When SrSbAsO<sub>6</sub> (space group P-31m) is calculated with HSEsol (remark: doubtful: it includes the strain energy of another functional's geometry), the E − E(P312 ordering) is 33.14 meV/atom.